Ti3CN2 (Immm) was studied in r²SCAN, where its elastic stiffness C44 equals 201 GPa, its elastic stiffness C55 equals 212 GPa and its elastic stiffness C66 equals 202 GPa. Within r²SCAN+D4, Sr5Se2S2Te (Cm) (remark: doubtful) is found to have a conduction-band effective mass of 0.40 m_e. Within PBEsol, ZnCaAs (C2/m, #12) is found to have a conduction-band effective mass of 0.37 m_e. 6H-cadmium iodide (P3m1, #156) was studied in GW (G0W0 from r²SCAN), where its calculated bandgap energy equals 3.74 eV. Experiment gives CdI2 (phase not stated) a band gap of 3.5 eV. Within r²SCAN with HSE06 band edges, the point defect V$_{\mathrm{Sn}}$ in ilmenite-type zinc metastannate (remark: further charges may be stable) is found to have an emission FWHM at 300 K for hole capture in charge state 0 of 0.52 eV. The point defect Pm$_{\mathrm{Ca}}$ in VCa$_2$O$_4$Cl (Pbcm, #57) (site 4c at 0.12 0.25 0) was studied in r²SCAN with HSE06 band edges (remark: further charges may be stable), where its ZPL energy for hole capture by the 0 charge state equals 3.89 eV, its lattice relaxation energy for hole capture by the 0 charge state equals 0.76 eV, its ⟨ħω⟩ (h⁺ capture, initial q = 0) equals 79 meV and its emission peak energy for radiative hole capture in charge state 0 equals 3.12 eV. U$_7$K$_2$O$_{22}$ (Pbam, #55) was studied in r²SCAN, where its electric field gradient V$_{zz}$ at K equals -0.26 ×10²¹ V/m², its asymmetry parameter of the electric field gradient at K equals 0.70, its K quadrupolar coupling magnitude equals 0.382 MHz and its highest NQR transition frequency for K equals 0.206 MHz. Within HSE06, the Hf$_2$ON$_2$(112) surface (I4/mmm, #139) (terminated by Hf over ON$_2$, from the bulk band edges) is found to have an E$_{vac}$ − E$_{CBM}$ of 0.15 eV. F6 Na1 Ru1 (P312, no. 149) was studied in r²SCAN, where its enthalpy of formation equals -2.32 eV/atom. a cubic PbTe(100)/rock-salt LiF(100) stack was studied in r²SCAN+rVV10 with HSE06 band edges, where its E$_v$(PbTe) - E$_v$(LiF) equals 5.03 eV and its E$_c$(PbTe) - E$_c$(LiF) equals -6.44 eV. Within r²SCAN, Zr$_5$MgN$_6$ (C2/m, #12) is found to have a bulk modulus B of 245 GPa. Within r²SCAN, Pd$_7$Mg$_3$As$_4$ (C2/m, #12) is found to have a N(E$_F$) of 0.36 per eV per atom. Within HSE06, PrNdO$_2$CN$_2$ (P3m1, #156) (remark: 4f levels left out) is found to have a calculated bandgap energy of 4.95 eV. P-type conduction in In$_2$BP$_3$O$_{12}$ (P6$_3$/m, #176) was studied in r²SCAN + SOC (remark: The holes are so heavy that they may hop rather than move in bands, which the calculation assumes), where its Seebeck coefficient S at T = 300 K and doping concentration 1e+18 cm⁻³ equals 770 μV/K, its Seebeck coefficient S at T = 300 K and doping concentration 1e+19 cm⁻³ equals 572 μV/K, its Seebeck coefficient S at T = 300 K and doping concentration 1e+20 cm⁻³ equals 374 μV/K and its Seebeck coefficient S at T = 300 K and doping concentration 1e+21 cm⁻³ equals 181 μV/K. Within r²SCAN+rVV10, C16H24Mn2N2O10 (P-1) is found to have a ΔE$_{hull}$ of 122 meV atom⁻¹, a cohesive energy per atom of 4.73 eV/atom and a density of 1.80 g/cm³. Within r²SCAN with HSE06 band edges, the interface between Zr$_2$Cu and AlN(10$\bar{1}$0) (remark: this method failed its lab check) is found to have an electron injection barrier of 2.45 eV and a hole injection barrier of 3.16 eV.